Q: What does HSE06 give for HgCd2ZnSb4 (space group Pc, #7)?
A: The net moment is 0.00 μB/formula unit.

Task: estimate the r2SCAN+rVV10 result for VSSe (space group P3m1, #156).
Answer: net moment 0.89 μB/formula unit

Q: What does r2SCAN+rVV10 give for BiGeSe4 (space group P63/mmc)?
A: The net moment is 0.00 μB/formula unit.

Task: estimate the r2SCAN result for VNiPt4 (space group Cmmm, #65).
Answer: net moment 0.99 μB/formula unit

Q: What does r2SCAN give for LaMnN2 (space group I-42d, #122)?
A: The net moment is 0.00 μB/formula unit.

Q: What does r2SCAN give for Ca2ZnAl2Si3 (space group P3m1, #156)?
A: The net moment is 0.00 μB/formula unit.

Task: estimate the r2SCAN result for FeCo2In3Ga (space group C2/m, #12) (remark: doubtful).
Answer: net moment 0.18 μB/formula unit

Task: estimate the r2SCAN result for VSiO4 (space group I41/amd, #141).
Answer: net moment 0.00 μB/formula unit

Q: What does r2SCAN give for Ca2NiRhH6 (space group Fm-3m, #225)?
A: The net moment is 0.00 μB/formula unit.

Q: What does r2SCAN+U give for Mn2O3 (space group Pbcn, #60)?
A: The net moment is 0.00 μB/formula unit.

Q: What does r2SCAN+U give for Ba3VO6 (space group Cmc21, #36) (remark: the magnetic order is undecided)?
A: The net moment is 1.0 μB/formula unit.

Q: What does PBEsol give for Ni5Cu2Au2 (space group Immm, #71) (remark: another spin order may be lower)?
A: The net moment is 1.74 μB/formula unit.